compound, space group, method, result
Au4ZnSn, P2/m, r2SCAN, cell volume V (6 atoms) 110.2 Å³
Fr3TiF6, Immm, r2SCAN+U, volume of the conventional unit cell 458.2 Å³; number of atoms in the cell 20
Ni3N, P6322, SevenNet-0 (machine-learned potential), unit cell volume (Z = 2) 78.95 Å³
Co5Ni6Pd, Cmmm, r2SCAN, unit cell volume (Z = 2) 264.5 Å³